Computed values

Formula & Symmetry & Theory & Hole mass (along a) [m_e] & Hole mass (along b) [m_e] & Hole mass (along c) [m_e] \\
\hline
BaMn2O4(O2)2 & Fddd & r²SCAN & 1.6 & 7.5 & 7.8 \\